compound	space group	case	method	remark	energy of cleavage [J/m2]
WMo2ReS8	Cm	sheet, 2 layers	rev-vdW-DF2	-	0.42
ordered In0.5Ga0.5Se0.5Te0.5	No. 186	2D sheet, 3 monolayers	rVV10	-	0.34
ZrTi3Se8	R-3m	sheet, 1 layer	rVV10	-	0.38
InSbGeTe4	No. 160	2D sheet, 1L	optPBE-vdW	-	0.33
ordered In0.75Ga0.25Te0.125Se0.875	No. 8	2D sheet, 2 monolayers	rVV10	-	0.34
HfTiSnS6	No. 146	2D sheet, 1L	r2SCAN+D3(BJ)	doubtful	0.33
ZrSHBr	No. 160	2D sheet, 4 monolayers	r2SCAN+D3(BJ)-ATM	-	0.51
NbSe2Cl2	P-1	sheet, 2 layers	HSE06+D3	-	0.21
GeSbSe	No. 12	2D sheet, 1L	r2SCAN+D3(BJ)	-	0.37
HfSn2S6	No. 162	2D sheet, 2 monolayers	rVV10	-	0.35
GaAlS3	No. 36	2D sheet, 2 monolayers	HSE06+D3	-	0.25
CaSb2F12	No. 5	2D sheet, 1L	r2SCAN+D4	-	0.18
Sn3ZnO4	No. 38	2D sheet, 3 monolayers	rVV10	-	0.47
TaMoS2Se2	No. 26	2D sheet, 4 monolayers	rVV10	-	0.48
BiSbSe3	Pmn21	sheet, 3 layers	PET-OMat-S+D3(BJ) (machine-learned potential)	-	0.57
ZnIn2Se4	P3m1	sheet, 1 layer	r2SCAN+rVV10	-	0.50